DFT results

Q: What does DFT (r2SCAN) give for GaIr2La2 in Cmce?
A: The cell volume V is 443.4 Å³ and the number of atoms in the cell is 20.

Q: What does DFT (LDA) give for SnY3N in Pm-3m?
A: The conventional cell volume (Z = 1) is 103.8 Å³ and the volume per atom is 20.76 Å³.

Task: estimate the PET-OMat-S (machine-learned potential) result for TaYP2Cl2 in R-3m.
Answer: cell volume V (hexagonal axes, Z = 3) 395.1 Å³

Task: estimate the rVV10 result for Heusler Ni2TiGa in Fm-3m.
Answer: conventional cell volume 207.2 Å³, number of atoms in the cell 16 and volume per atom 12.95 Å³

Task: estimate the hybrid DFT (HSE06) result for Nb2Ca4O9 in P-3c1.
Answer: volume of the conventional unit cell 402.9 Å³, number of formula units Z 2 and volume per atom 13.43 Å³

Q: What does DFT-PBE give for Cr2SiO4 in Fddd?
A: The cell volume V is 632.8 Å³ and the number of atoms in the cell is 56.

Task: estimate the CHGNet 0.3.0 (machine-learned potential) result for Mn2SrO3 in Cmmm.
Answer: volume of the unit cell (Z = 2) 181.7 Å³

Task: estimate the r²SCAN+rVV10 result for Cs4I3F in I-4m2.
Answer: cell volume (16 atoms) 696.2 Å³

Task: estimate the DFT-PBEsol result for MgO.
Answer: cell volume (Z = 4) 74.88 Å³ and volume per atom 9.360 Å³

Q: What does r²SCAN+rVV10 give for Ba3AsI3 in P2_1/m?
A: The cell volume (Z = 2) is 641.2 Å³.

Q: What does OFR2 give for CaBa2Te3 in P-3m1?
A: The unit cell volume (6 atoms) is 229.1 Å³ and the volume per atom is 38.18 Å³.

Q: What does BLYP give for B2 MgY in Pm-3m?
A: The unit cell volume is 55.99 Å³, the number of atoms in the cell is 2 and the volume per atom is 28.00 Å³.

Q: What does PET-OMat-S (machine-learned potential) give for Ge2SiN4 in Pm?
A: The unit cell volume is 167.8 Å³ and the number of formula units Z is 2.

Task: estimate the rev-vdW-DF2 result for Mo2Pt2SSe4Te3 in Pm.
Answer: unit cell volume 271.7 Å³ and number of formula units Z 1

Task: estimate the DFT-PBE result for VNbO4 in Pmmm.
Answer: conventional cell volume (12 atoms) 134.0 Å³ and volume per atom 11.17 Å³

Q: What does DFT (r2SCAN) give for CuWSi in Cmcm?
A: The unit cell volume (Z = 8) is 301.4 Å³.

Task: estimate the TM result for IrRu7 in Cmm2.
Answer: volume of the conventional unit cell (Z = 2) 217.3 Å³ and volume per atom 13.58 Å³

Q: What does DFT (r2SCAN) give for V2RhPd6 in C2/m?
A: The unit cell volume is 259.6 Å³, the number of atoms in the cell is 18 and the volume per atom is 14.42 Å³.

Task: estimate the PET-OMat-S (machine-learned potential) result for CoGe in Pm-3m.
Answer: cell volume (2 atoms) 25.07 Å³

Task: estimate the vdW-DF result for D03 YMg3 in Fm-3m.
Answer: cell volume (Z = 4) 398.7 Å³ and volume per atom 24.92 Å³

Q: What does r²SCAN0 give for InGaSe2 in P-1?
A: The unit-cell volume is 223.8 Å³ and the number of atoms in the cell is 8.

Q: What does DFT (r2SCAN) give for Ga2AlN3 in P-3m1?
A: The unit cell volume (Z = 1) is 54.16 Å³.

Task: estimate the r²SCAN+rVV10 result for PdNiLi2Cs2Se4 in Pmm2.
Answer: conventional cell volume 287.6 Å³, number of atoms in the cell 10 and volume per atom 28.76 Å³

Task: estimate the DFT-PBE result for MoAg2I4O14 in C2/c.
Answer: unit-cell volume (84 atoms) 1321 Å³

Task: estimate the DFT-PBEsol result for Ru2SrBaO6 in Amm2.
Answer: unit cell volume 248.9 Å³, number of atoms in the cell 20 and volume per atom 12.45 Å³

Task: estimate the PBE+D3(BJ) result for AlGaSb2 in P-4m2.
Answer: unit cell volume 115.5 Å³ and number of formula units Z 1

Q: What does rev-vdW-DF2 give for GeH2Br2 in C2/c?
A: The volume of the unit cell is 495.2 Å³, the number of atoms in the cell is 20 and the volume per atom is 24.76 Å³.

Q: What does AM05 give for WRh3 in P63/mmc?
A: The volume of the conventional unit cell (Z = 2) is 110.3 Å³.

Task: estimate the DFT-PBEsol result for CdPbSe2 in P4/mmm.
Answer: unit-cell volume (Z = 1) 101.5 Å³

Q: What does DFT (r2SCAN) give for Sn4Ag3SiP6 in I-42m?
A: The unit-cell volume is 1242 Å³ and the number of atoms in the cell is 56.

Q: What does DFT-PBE give for VAg3O4 in C2/c?
A: The volume of the unit cell (Z = 4) is 478.6 Å³.

Q: What does DFT (r2SCAN) give for InFe2Nb in Fm-3m?
A: The unit cell volume (Z = 4) is 225.7 Å³.